First-principles data

At the r2SCAN meta-GGA level, wurtzite aluminum arsenide shows a conventional cell volume (Z = 2) of 91.56 Å³.